Calculated properties

DFT (PBEsol) gives Lu2NiZnSi2 [Pmm2] (remark: doubtful: it relaxed to a cell whose proportions differ from the given one's by over 8%) a formation energy of -0.72 eV per atom. DFT (r2SCAN) gives GeF₃ [#148] a shortest Ge–F distance of 1.81 Å. DFT (r2SCAN) predicts that Y₄Mg₅Ag [#12] has a C44 of 18.1 GPa, a C55 of 35.8 GPa, a C66 of 37.9 GPa, a C15 of 13.8 GPa, a C25 of -8.8 GPa and a C35 of -4.3 GPa. DFT (r2SCAN) gives N on O's site next to a vacancy of O in hexagonal La2O3 [P-3m1] (remark: N_O–v_O(+6) has rearranged away from the named sites; N_O–v_O(+6) may not be converged; a level of N_O–v_O may be missing) a charge-state transition level (+6/+4) referenced to the VBM of 0.73 eV.